## L21 GaMnNi2
LAK results
volume of the unit cell (Z = 4): 205.0 Å³

## Mg2LaTaO6 (P4/mmm)
r²SCAN results
cell volume V (10 atoms): 154.4 Å³